Q: What does r2SCAN give for MgPd2Bi (No. 123)?
A: The reflectance (λ = 450 nm) is 54 %, the reflectance (λ = 550 nm) is 61 %, the reflectance (λ = 633 nm) is 64 % and the reflectance (λ = 650 nm) is 63 %.

Task: estimate the PET-OMat-S (machine-learned potential) result for ordered Mg0.2Cd0.6Zn0.2Te (No. 160).
Answer: lowest Γ-point phonon frequency excluding acoustic modes (imaginary reported as negative) 20.89 cm-1, κl,avg (300 K) 3.737 W/mK, basal-plane (⊥ c) lattice thermal conductivity at T = 300 K 4.051 W/mK and mean phonon thermal conductivity κph at 300 K, excluding phonon-isotope scattering 3.801 W/mK

Q: What does BEEF-vdW give for Zr3Sb (No. 221)?
A: The formation energy per atom is -0.39 eV/atom.

Q: What does r2SCAN give for MoO3 (No. 161) (temp. 300 K)?
A: The median phonon mean free path for heat conduction is 10 nm, the median group velocity vg of the heat carriers is 3.0 km/s and the median lifetime of heat-carrying phonons is 3.2 ps.

Task: estimate the r2SCAN result for AgMgZnF6 (No. 15).
Answer: me* (DOS) 12 m0, effective conduction band density of states (300 K) 1.1e+21 per cm³, gap to the next-higher conduction band in the same spin channel 0.00 eV, hole mass 4.0 m0, hole DOS effective mass 3.7 m0 and hole effective density of states (Nv) at 300 K 1.8e+20 per cm³

Task: estimate the r2SCAN result for TiGe2O6 (No. 15) (temp. 300 K).
Answer: cubic anharmonic force as a percentage of the harmonic force at classical thermal displacements 15, four-phonon scattering as a percentage of all scattering of heat-carrying phonons 29 and off-diagonal contribution to lattice thermal conductivity in percent 14

Q: What does r²SCAN with HSE06 band edges give for Li on Ca's site in aragonite CaCO3 (Pnma) (in the growth that favours it most) (remark: further charges may be stable)?
A: The defect formation energy ΔHD,q (q = 0, EF = EV) is 1.48 eV and the defect formation energy ΔHD,q (q = -1, EF = EV) is 3.20 eV.

Task: estimate the vdW-DF2 result for 1T-TiS2 (No. 164).
Answer: formation energy per atom -1.42 eV/atom
Measurements on TiS2 (P-3m1) find a formation enthalpy of -407.1 kJ/mol (298 K).